DFT (PBEsol) gives cubic AgRu (Pm-3m) a volume of the conventional unit cell of 29.86 Å³ and a number of formula units Z of 1.
MACE-MPA-0+D3(BJ) (machine-learned potential) gives monoclinic BiTe2 (C2/m) a volume of the conventional unit cell (24 atoms) of 788.3 Å³.